Calculated properties

monoclinic KNaBa7Al12O24Te in Pm was studied in DFT (r2SCAN), where its compression modulus equals 83 GPa.
Within DFT (r2SCAN), orthorhombic Y2NiIn2Sn4 in Cmmm is found to have a ρλ product along the least favorable axis of 44.6 ×10⁻¹⁶ Ω m².
Within DFT (r2SCAN), Pd3CuAu2 in Cmmm is found to have an unscreened Drude plasma energy of 6.08 eV, a lowest of the three principal unscreened plasma energies of 5.71 eV, a −Re(ε)/Im(ε) at a wavelength of 633 nm of 0.56, a solar absorptance of an opaque sample of 33 %, a VLT (10 nm film) of 29 % and a hyperbolic bandwidth of 0.00 eV.
Within DFT (r2SCAN), Mn7Al12 in P-1 is found to have a normalized volume derivative of the magnetic moment, (V/M)(dM/dV) of 1.36 and a K of 95.7 GPa.
ZnAlSbTe in R3m was studied in HSE06 + SOC, where its undoped Seebeck coefficient at 900 K equals -288 μV K⁻¹.
cubic CoRuAs in F-43m was studied in rSCAN (remark: doubtful: it includes the strain energy of another functional's geometry), where its ΔHf equals 0.05 eV per atom.
Within r2SCAN+rVV10 with HSE06 band edges, the cubic HfO2(110)/cubic AlAs(110) interface is found to have a valence band lineup (HfO2 measured from AlAs) of -3.28 eV and a conduction band lineup (HfO2 measured from AlAs) of 0.168 eV.
Within r2SCAN+rVV10, C34H30O8 in P-1 is found to have a shortest C–H bond length of 1.08 Å, a dNN(C–C) of 1.21 Å and a shortest C–O bond length of 1.21 Å.
Within r2SCAN+rVV10, monoclinic AgGa5Te8 in C2 is found to have an elastic constant C11 of 64.1 GPa, an elastic constant C12 of 28.2 GPa, an elastic constant C13 of 12.6 GPa, an elastic constant C22 of 54.6 GPa, an elastic constant C23 of 28.4 GPa and an elastic constant C33 of 63.9 GPa.
triclinic SrGe2O5 in P-1 was studied in DFT (r2SCAN), where its convex hull distance ΔE_hull equals 10 meV/atom, its crystal binding energy relative to isolated atoms equals 5.22 eV per atom and its crystallographic density Dx equals 5.43 g/cm3.
Within PET-MAD-S 1.6 (machine-learned potential), monoclinic CuAsN2 in C2 is found to have a cell volume per atom of 11.4 Å³ per atom.
TaBSe3 in P3m1 was studied in r2SCAN+rVV10, where its ΔHf equals -0.49 eV per atom.
Within DFT (r2SCAN), tetragonal Sc2Pt9Au in P4/mmm is found to have an average QTAIM charge of Sc of 1.71 e, an average QTAIM charge of Pt of -0.38 e and an average QTAIM charge of Au of 0.01 e.
monoclinic CsAsSe3 in P2_1 was studied in r2SCAN+rVV10, where its selenium 4p band centre (filled states only, valence band top at zero) equals -2.26 eV.
Within HSE06 + SOC, conduction electrons in tetragonal AgMg2AlS4 in I-42m is found to have a S at carrier concentration 1e+18 cm⁻³ and T = 900 K of -465 μV K⁻¹, a S at carrier concentration 1e+19 cm⁻³ and T = 900 K of -271 μV K⁻¹ and a S at carrier concentration 1e+20 cm⁻³ and T = 900 K of -109 μV K⁻¹.
Y3PSe2 in P-3m1 was studied in DFT (r2SCAN), where its ΔHf equals -2.03 eV per atom.